r²SCAN+rVV10 gives La5Ga2Si2O4Cl2 [P-4m2, tetragonal] a cell volume V of 307.8 Å³ and a number of formula units Z of 1. r2SCAN predicts that MoIr3 [P63/mmc, hexagonal] has a cell volume V (8 atoms) of 115.1 Å³. MACE-MPA-0 (machine-learned potential) gives MgZn2Te3 [Cm, monoclinic] a cell volume V (Z = 4) of 754.6 Å³ and a volume per atom of 31.44 Å³. r2SCAN predicts that Ni3Sb2S2 [C2/m, monoclinic] has a cell volume V (28 atoms) of 485.8 Å³. r2SCAN predicts that wurtzite ZnS has a cell volume V of 78.28 Å³ and a number of formula units Z of 2. r²SCAN+rVV10 gives LaNdGeS [I-4m2, tetragonal] a cell volume V (16 atoms) of 431.4 Å³. r2SCAN gives Mg2ZnO3 [Imm2, orthorhombic] a cell volume V (12 atoms) of 141.8 Å³. PBE gives Sc2ZrCu2Si3 [Cmcm, orthorhombic] a cell volume V (32 atoms) of 527.4 Å³. r²SCAN+U gives Tl2MoO6 [I-42m, tetragonal] a cell volume V of 252.5 Å³ and a number of atoms in the cell of 18. LDA predicts that Hg2IrCu3 [R-3m, rhombohedral] has a cell volume V (hexagonal axes) of 263.2 Å³ and a number of atoms in the cell of 18. HISS predicts that Ta2Rh2GaAl [Amm2] has a cell volume V of 179.0 Å³ and a number of formula units Z of 2. HSE06+D3(BJ) gives Hf3TaS6TeSe [Cm, monoclinic] a cell volume V (Z = 2) of 518.4 Å³. rSCAN gives β-SiC a cell volume V (Z = 4) of 82.65 Å³. rev-vdW-DF2 predicts that NaCl-type TlI has a cell volume V (8 atoms) of 340.7 Å³. rev-vdW-DF2 gives CaPd2As2P2 [Immm, orthorhombic] a cell volume V of 299.3 Å³, a number of atoms in the cell of 14 and a volume per atom of 21.38 Å³. PBEsol predicts that hexagonal VSi2 has a cell volume V of 111.9 Å³ and a number of formula units Z of 3.